Computed values

Q: What does PBEsol give for Mg14Ti7O12N9 (P-3m1) (wavelength: 555, thickness: 200)?
A: The CIELAB yellow-blue coordinate b* is -11, the C* (CIE L*C*h) is 15, the total solar absorptance of a smooth, flat surface is 64 %, the visible light transmittance of a film 200 nm thick is 7 %, the width of the spectral range with hyperbolic behavior is 0.34 eV and the reflectivity difference ΔR between polarisations at λ = 555 nm is 4 points.

Q: What does r2SCAN+rVV10 give for LiSb4Te7 (P-3m1) (wavelength: 633, thickness: 10)?
A: The CIELAB yellow-blue coordinate b* is -1, the C* (CIE L*C*h) is 1, the total solar absorptance of a smooth, flat surface is 43 %, the visible light transmittance of a film 10 nm thick is 10 %, the width of the spectral range with hyperbolic behavior is 0.00 eV and the reflectivity difference ΔR between polarisations at λ = 633 nm is 0 points.